According to r2SCAN+rVV10, Ni2SnTe2 (P63/mmc) has a DOS(EF) (with SOC) of 0.62 per eV per atom.

At the DFT (r2SCAN) level, Pt1 Sc1 Si1 (Pnma) shows a DOS(EF) (with SOC) of 0.36 per eV per atom and a SOC-corrected cohesive energy of 5.87 eV/atom.

According to DFT (r2SCAN), Zr4BiSb (I4mm) has a DOS(EF) (with SOC) of 0.64 per eV per atom.

According to DFT (r2SCAN), Cu1 Nb1 Te2 (P2₁/m) has a DOS(EF) (with SOC) of 0.33 per eV per atom.

At the r2SCAN+rVV10 level, Ba2RuIrSi2 (P-4m2) shows a DOS(EF) (with SOC) of 0.46 per eV per atom.

According to DFT (r2SCAN), YHf3Fe8 (R3m) has a DOS(EF) (with SOC) of 0.50 per eV per atom and a SOC-corrected cohesive energy of 5.08 eV/atom.

According to DFT (r2SCAN), Sn1 Ti1 Zn1 (Amm2) has a DOS(EF) (with SOC) of 0.47 per eV per atom.

At the DFT (r2SCAN) level, YBi2O4Te (P4/mmm) shows a DOS(EF) (with SOC) of 0.13 per eV per atom.

According to DFT (r2SCAN), Cr1 Sb5 U3 (P6₃/mcm) has a DOS(EF) (with SOC) of 0.68 per eV per atom.

According to DFT (r2SCAN), PtCuZn3 (C2/c) has a DOS(EF) (with SOC) of 0.29 per eV per atom and a SOC-corrected cohesive energy of 3.01 eV/atom.

According to DFT (r2SCAN), Mn2 Pd9 Sb1 (P4/mmm) has a DOS(EF) (with SOC) of 0.65 per eV per atom.

At the DFT (r2SCAN) level, Al1 Sb3 Zr2 (P4̄m2) shows a DOS(EF) (with SOC) of 0.35 per eV per atom.

At the DFT (r2SCAN) level, Li6 S7 Sb2 (C2/m) shows a DOS(EF) (with SOC) of 0.06 per eV per atom.

At the DFT (r2SCAN) level, Br2 Cu3 F6 Re1 (C2/m) shows a DOS(EF) (with SOC) of 0.35 per eV per atom.

At the DFT (r2SCAN) level, Ca5 N8 Pa3 (R3̄m) shows a DOS(EF) (with SOC) of 0.51 per eV per atom.

According to DFT (r2SCAN), B4 Ir4 Mg1 (P4₂/nmc) has a DOS(EF) (with SOC) of 0.31 per eV per atom and a SOC-corrected cohesive energy of 6.06 eV/atom.

At the DFT (r2SCAN) level, Ru3 Sc3 Si1 Sn2 (P6̄2m) shows a DOS(EF) (with SOC) of 0.29 per eV per atom.

At the DFT (r2SCAN) level, Al1 Au2 Ga1 La1 (P4/nmm) shows a DOS(EF) (with SOC) of 0.51 per eV per atom.

According to DFT (r2SCAN), ordered Hf₀.₈Ti₀.₂N (R3̄m) has a DOS(EF) (with SOC) of 0.33 per eV per atom and a SOC-corrected cohesive energy of 7.14 eV/atom.

At the r2SCAN+U+rVV10 level, TlV2Cl6 (C2/m) shows a DOS(EF) (with SOC) of 0.37 per eV per atom.

According to DFT (r2SCAN), In3 Sn2 Sr3 (Cmcm) has a DOS(EF) (with SOC) of 0.49 per eV per atom.

According to DFT (r2SCAN), Al1 Pt1 Sr1 (P2₁3) has a DOS(EF) (with SOC) of 0.42 per eV per atom.

According to DFT (r2SCAN), Au4 Mg2 Sr1 Zn1 (R3̄m) has a DOS(EF) (with SOC) of 0.31 per eV per atom.

At the DFT (r2SCAN) level, Al1 C2 Si1 Ta4 (P6̄m2) shows a DOS(EF) (with SOC) of 0.29 per eV per atom and a SOC-corrected cohesive energy of 7.26 eV/atom.